Within r2SCAN+rVV10, AcSeBr [#14] is found to have a volume of the unit cell (12 atoms) of 423.4 Å³. Within BEEF-vdW, CaScSeS [#160] is found to have a volume of the unit cell (hexagonal axes) of 262.9 Å³ and a number of formula units Z of 3. the Ti-Pd-Ni-Al compound TiPdNiAl [#216] was studied in MACE-MPA-0 (machine-learned potential), where its volume of the unit cell equals 224.8 Å³ and its number of atoms in the cell equals 16. Within r²SCAN, the dysprosium manganese phosphide Dy2Mn12P7 [#174] is found to have a volume of the unit cell of 295.5 Å³ and a number of formula units Z of 1.